{"formula": "Hf2TiV2S10", "sg": "No. 164", "case": "bismuth-on-vanadium substitution, 1 in every 6 substituted", "xc": "PBEsol+DMFT", "remark": "doubtful: the cells may differ in a second way, such as a distortion that only some of them made, so their differences needn't come from the stated change", "maximum dynamically screened moment of a d shell in the paramagnetic state [μB]": 1.200, "largest instantaneous d-shell magnetic moment [μB]": 2.019}
{"formula": "Ta2VN3", "sg": "No. 38", "xc": "PBEsol+DMFT", "maximum dynamically screened moment of a d shell in the paramagnetic state [μB]": 0.000, "largest instantaneous d-shell magnetic moment [μB]": 1.672, "mass enhancement factor": 1.157}
{"formula": "ZrIrCo4", "sg": "F-43m", "xc": "PBEsol+DMFT", "maximum dynamically screened moment of a d shell in the paramagnetic state [μB]": 0.656, "largest instantaneous d-shell magnetic moment [μB]": 1.557, "mass enhancement factor": 1.895}
{"formula": "CaCoOS", "sg": "No. 36", "case": "[010]–[100] shear strain: +3%", "xc": "PBEsol+DMFT", "maximum dynamically screened moment of a d shell in the paramagnetic state [μB]": 2.781, "largest instantaneous d-shell magnetic moment [μB]": 2.825}